When the $\mathrm{Vac_{Cd}}$[0] defect in cubic Cd$_3$ZnTe$_4$ in P$\bar{4}$3m (Cd-rich chemical potentials) is calculated with r2SCAN+rVV10, the energy of formation is 2.7 eV.
We ran GGA-PBEsol on triclinic Cs$_2$H$_2$SSe in P$\bar{1}$ (P$\bar{1}$-type order, 0% pairs of dissimilar atoms) (remark: doubtful: a label or description may not fit the structure that was computed) and found that its volume is 31 Å³/atom.
We ran r²SCAN on Co2Al3 in I4/mmm and found that its heat of formation is -0.5 eV per atom.
When hexagonal perovskite BaNiO₃ (-3% uniaxial deformation along [0001]) is calculated with PBEsol+DMFT, the maximum long-time d-shell magnetic moment in the paramagnetic phase is 0.040 Bohr magnetons and the largest instantaneous d-electron local moment is 1.173 Bohr magnetons.
We ran r2SCAN+rVV10 on monoclinic In$_3$TeCl$_7$ in Cm and found that its Bader volume averaged over In sites is 15.0 Å³, its Bader volume averaged over Te sites is 39.7 Å³ and its Bader volume averaged over Cl sites is 31.6 Å³.
When PbMgO3 in R-3 is calculated with AFQMC on cohesion (against r2SCAN), the auxiliary-field quantum Monte Carlo correction to the cohesive energy is 0.11 eV per atom.
We ran r²SCAN on trigonal PbMnPuO$_6$ in P$\bar{3}$1c and found that its site-projected magnetic moment of Mn is 2.44 Bohr magnetons and its site-projected magnetic moment of Pu is 2.14 Bohr magnetons.
We ran r²SCAN on Sn_Si substitutional impurity at the NiSi$_2$(001)∥Si(001) interface (1.69×10¹⁴/cm²) (remark: an idealized interface; this method failed its lab check) and found that its relative energy E$_{rel}$ on an interior Si lattice site (main interface site taken as zero) is 0.02 eV, its E(Si site, 7th Si atomic layer) − E(main interface site) is 0.00 eV, its relative energy (Si site in the 3rd Si atomic layer vs. main interface site) is 0.00 eV, its E(Si site, 2nd atomic layer of Si) − E(main interface site) is 0.14 eV, its energy difference ΔE for Si-site substitution in the first Si atomic layer, measured from the main interface site is 0.38 eV and its energy change on moving the impurity from the main interface site to the Si site in the second atomic layer of NiSi$_2$ is 0.20 eV.
When YCuTe2 in Pnma is calculated with r2SCAN+rVV10, the volume is 28 Å³/atom.
When triclinic Ca$_2$MnSbO$_6$ in P$\bar{1}$ (at T = 300 K) is calculated with r2SCAN+U, the κ$_{ph}$ ∥ a is 5.2 W m-1 K-1, the b-axis lattice thermal conductivity is 4.9 W m-1 K-1 and the lattice thermal conductivity along [001] is 6.2 W m-1 K-1.
When MoO2Te in P-1 (at 600 K) is calculated with r2SCAN+U, the wavenumber below which vibrational modes carry 50% of the heat current is 78 cm^-1 and the wavenumber below which vibrational modes carry 90% of the heat current is 222 cm^-1.
When trigonal Pt$_2$AuZn$_7$ in P3m1 is calculated with r²SCAN, the reflectance (λ = 450 nm) is 60 %, the reflectance (λ = 550 nm) is 78 %, the reflectance (λ = 633 nm) is 85 % and the reflectance (λ = 650 nm) is 85 %.
When tetradymite-type Sb2Te2S in R-3m is calculated with rVV10, the calculated VBM–CBM gap is 0.0 eV.
When cubic VFeSb is calculated with MS-B86bl, the volume is 16 Å³/atom.
When Sn$_2$S$_3$ (001) [Pnma] on top of Si$_2$N$_2$O (110) [Cmc2$_1$] is calculated with r2SCAN+rVV10, the work of separation is 0.675 J/m2, the shortest nearest-neighbor distance across the interface is 2.12 Å and the interface dipole is -0.410 eV.
We ran r²SCAN on orthorhombic Ni$_3$Ge in Pmmn and found that its main component V$_{zz}$ of the EFG tensor at Ge is 0.69 ×10²¹ V/m², its Ge quadrupolar asymmetry parameter η$_Q$ is 0.15, its magnitude of e²qQ/h at the Ge site is 3.27 MHz and its highest ν$_{NQR}$(Ge) is 0.543 MHz.
We ran r²SCAN on orthorhombic Gd$_2$(CN$_2$)NI in Cmmm and found that its heat of formation is -1.3 eV per atom.
We ran r²SCAN on tetragonal Ca$_2$LaAlO in P4/mmm and found that its volume is 24 Å³/atom.
We ran r2SCAN+rVV10 on rhombohedral Cs$_2$Pd$_2$Au in R$\bar{3}$m and found that its reflectance (λ = 450 nm) is 31 %, its reflectance (λ = 550 nm) is 36 %, its reflectance (λ = 633 nm) is 40 % and its reflectance (λ = 650 nm) is 41 %.
When rhombohedral RbIn$_2$BiI$_6$ in R3 is calculated with HISS, the C$_{13}$ is 8.92 GPa, the C$_{33}$ is 11.80 GPa, the C$_{44}$ is 3.98 GPa, the Poisson's ratio (Voigt–Reuss–Hill average) is 0.421, the polycrystalline P-wave velocity is 1.722 km/s and the polycrystalline transverse sound velocity is 0.636 km/s.
We ran r²SCAN on orthorhombic BaPt$_2$B in Ima2 and found that its main component V$_{zz}$ of the EFG tensor at Ba is 11.6 ×10²¹ V/m², its Ba quadrupolar asymmetry parameter η$_Q$ is 0.20, its magnitude of e²qQ/h at the Ba site is 66.0 MHz, its highest ν$_{NQR}$(Ba) is 33.2 MHz, its main component V$_{zz}$ of the EFG tensor at B is -1.25 ×10²¹ V/m² and its B quadrupolar asymmetry parameter η$_Q$ is 0.19.
We ran r2SCAN+U on orthorhombic GdMn$_2$O$_5$ in Pbam and found that its rms displacement of Gd along the a axis at 298 K is 0.063 Å, its square root of the b-axis mean-square displacement of Gd at 298 K is 0.056 Å, its rms vibrational amplitude of gadolinium in the c direction at 298 K is 0.063 Å, its rms displacement of Mn along the a axis at 298 K is 0.063 Å, its square root of the b-axis mean-square displacement of Mn at 298 K is 0.055 Å and its rms vibrational amplitude of manganese in the c direction at 298 K is 0.052 Å.
When monoclinic Al$_2$MoO$_5$ in P2$_1$/c is calculated with r²SCAN, the volume is 9 Å³/atom.
When trigonal BaSr$_2$Ti$_3$O$_9$ in P$\bar{3}$m1 (+2.4% [11$\bar{2}$0] uniaxial strain, lateral dimensions fixed) is calculated with GGA-PBEsol, the energy relative to the unstrained structure is 6.643 meV per atom and the tension-positive uniaxial stress is 7.585 GPa.
When monoclinic Y$_3$NTe$_3$ in P2$_1$/c is calculated with HSE06 with spin–orbit coupling, the undoped Seebeck coefficient at 900 K is 421 uV/K.
When the $\mathrm{Ge_{i}}$ defect in orthorhombic Mg$_2$GeS$_4$ in Pnma (growth conditions most conducive to defect formation) is calculated with r2SCAN with HSE06 band edges (remark: further charges may be stable), the defect formation energy ΔH$_D$,q (q = +4, E$_F$ = E$_V$) is -2.10 eV, the defect formation energy ΔH$_D$,q (q = +3, E$_F$ = E$_V$) is -1.30 eV, the defect formation energy ΔH$_D$,q (q = +2, E$_F$ = E$_V$) is -0.96 eV, the defect formation energy ΔH$_D$,q (q = +1, E$_F$ = E$_V$) is 1.27 eV and the defect formation energy ΔH$_D$,q (q = 0, E$_F$ = E$_V$) is 3.39 eV.
When AgZrGe2O7 in C2 is calculated with r²SCAN, the mean local plus induced spin moment per Ag atom is 1 Bohr magnetons.
We ran WC on tetragonal TaRu in P4/mmm ((100)-plane biaxial strain: -0.5%) and found that its DOS near E$_F$ (about ±0.2 eV) is 1.007 states/eV per atom and its mean Fermi velocity ⟨v$_F$⟩ is 4.791 10⁵ m/s.
We ran r²SCAN on monoclinic La$_8$Cu$_2$Zn in C2/m and found that its Zn 3d electron count per atom (filled states) is 9.9 and its centroid of the occupied Zn 3d PDOS (E$_F$ = 0) is -7.16 eV.
We ran r²SCAN on monoclinic Na$_3$MnSb$_2$Se$_6$ in C2/m and found that its main component V$_{zz}$ of the EFG tensor at Mn is 0.30 ×10²¹ V/m², its Mn quadrupolar asymmetry parameter η$_Q$ is 0.77, its magnitude of e²qQ/h at the Mn site is 2.39 MHz, its highest ν$_{NQR}$(Mn) is 0.657 MHz, its main component V$_{zz}$ of the EFG tensor at Sb is 0.63 ×10²¹ V/m² and its Sb quadrupolar asymmetry parameter η$_Q$ is 0.25.
When monoclinic SrPtAg in P2$_1$/c is calculated with r²SCAN, the volume-normalised absorption cross-section of a small spherical particle in water over 400–700 nm is 20 μm²/μm³ and the volume-normalised absorption cross-section of a small spherical particle in water over 700–1350 nm is 8.1 μm²/μm³.
When tetragonal Rb$_2$KCaF$_5$ in P4/mmm is calculated with r²SCAN, the electron effective mass in the ab plane is 0.55 m_0 and the m$_e$*[001] is 0.74 m_0.